LDA run on RhNiCuZn (No. 216), (110) surface, film 10.2 angstroms in thickness (remark: doubtful: the cells may be in different spin or electronic states, so their differences needn't come from the stated change) finished: near-Fermi-level density of states (DOS, window half-width ≈ 0.2 eV) = 1.410 states/eV per atom
r2SCAN run on CoNiFe₆ (No. 65), sheared by +6.75% between the [010] and [100] axes finished: near-Fermi-level density of states (DOS, window half-width ≈ 0.2 eV) = 0.579 states/eV per atom, spin polarisation of the electronic states near the Fermi level = -55.83 %, largest on-site spin moment = 2.861 Bohr magnetons, elastic strain energy = 20.41 meV per atom, shear component of the stress tensor = 8.632 GPa
TM run on TaRhCu₄ (No. 216) finished: near-Fermi-level density of states (DOS, window half-width ≈ 0.2 eV) = 0.322 states/eV per atom
r2SCAN run on Y₅InAl₄ (No. 123), (110) surface, film 10.1 angstroms in thickness finished: near-Fermi-level density of states (DOS, window half-width ≈ 0.2 eV) = 0.523 states/eV per atom
HSEsol run on YPt3P (P4mm), -1% biaxial strain in the (001) plane finished: near-Fermi-level density of states (DOS, window half-width ≈ 0.2 eV) = 0.298 states/eV per atom, elastic strain energy = 3.809 meV per atom, mean in-plane normal stress in the tension-positive convention = -3.320 GPa
HSE06 run on La2IrNi2 (Immm) finished: near-Fermi-level density of states (DOS, window half-width ≈ 0.2 eV) = 0.475 states/eV per atom
HSE06 run on InAl3N3As (R3m), -0.75% biaxial strain in the (0001) plane finished: near-Fermi-level density of states (DOS, window half-width ≈ 0.2 eV) = 0.071 states/eV per atom, elastic strain energy = 1.393 meV per atom, mean in-plane normal stress in the tension-positive convention = -2.151 GPa
PBEsol run on Hf₃ZrSn₂ (No. 115), (001) biaxial strain, ε = -0.5% finished: near-Fermi-level density of states (DOS, window half-width ≈ 0.2 eV) = 0.663 states/eV per atom, elastic strain energy = 0.614 meV per atom, mean in-plane normal stress in the tension-positive convention = -0.793 GPa